Calculated properties

When P42/nmc HfO2(101) on R-3m Bi2Te2Se(0001) is calculated with r²SCAN+rVV10 with HSE06 band edges, the valence offset (film less substrate) is -2.54 eV and the conduction offset (film less substrate) is 3.47 eV.